Computed values

Q: What does r²SCAN+rVV10 give for a-Ge–As–S (19 at.% Ge, 49 at.% As and 32 at.% S) (remark: a learned potential made the glass)?
A: The dens. is 3.94 g cm⁻³.

Q: What does r2SCAN give for Nb14SnSb [Cmmm, #65]?
A: The imaginary part of the dielectric constant due to interband transitions at 0.5 eV is 100, the imaginary part of the dielectric constant due to interband transitions at 0.75 eV is 59, the imaginary part of the dielectric constant due to interband transitions at 1 eV is 46, the imaginary part of the dielectric constant due to interband transitions at 1.25 eV is 46, the imaginary part of the dielectric constant due to interband transitions at 1.5 eV is 38 and the imaginary part of the dielectric constant due to interband transitions at 2 eV is 24.

Q: What does r²SCAN+rVV10 give for Cs2Hg2PtBr8 [C2/m, #12]?
A: The NN Pt–Br separation is 2.45 Å, the NN Hg–Br separation is 2.48 Å and the NN Cs–Br separation is 3.58 Å.

Task: estimate the r2SCAN result for ScAu3Al [C2/m, #12].
Answer: unsigned quadrupole coupling constant (QCC) of Al 4.44 MHz and position of the highest-frequency peak in the aluminum NQR spectrum 1.28 MHz